First-principles data

formula, symmetry, method, permittivity at 633 nm (ε1), permittivity at 633 nm (ε2)
Mg5PdSn, "P4/mmm, no. 123", r²SCAN, -0.01, 17